Computed values

With HSE, we obtain for a sulfur–tellurium defect pair (S_As–Te_As) in CuAu-type In0.5Ga0.5As (an ordered alloy) (remark: shallow levels aren't counted) a lowest-energy charge state throughout the bandgap of 2 e.

With HSE, we obtain for a carbon–sulfur defect pair (C_As–S_As) in GaAs (gallium arsenide) (remark: shallow levels aren't counted) a lowest-energy charge state throughout the bandgap of 0 e.

Calculations on a boron substitutional (B_Si) in Si (silicon) with HSE (remark: shallow levels aren't counted) yield a lowest-energy charge state throughout the bandgap of -1 e.

With HSE, we obtain for P on Ge's site next to Sn on Ge's site in diamond-cubic Ge (Fd-3m) (remark: shallow levels aren't counted) a lowest-energy charge state throughout the bandgap of 1 e.